First-principles data

- K₂PdAs₂ in Cmcm: r2SCAN+rVV10 total spin moment per formula unit 0.00 μB
- B2 CaO: r2SCAN0 total spin moment per formula unit 0.00 μB